## sigma-Ni2P2O7, temperature: 300
Boltzmann equation in the hybrid HSE06 results
mean width of the phonons, as a share of their frequency, at 300 K by the Boltzmann equation in HSE06: 3.70 %
share of the lattice thermal conductivity that is tunnelling between modes at 300 K by the Boltzmann equation in HSE06: 17.00 %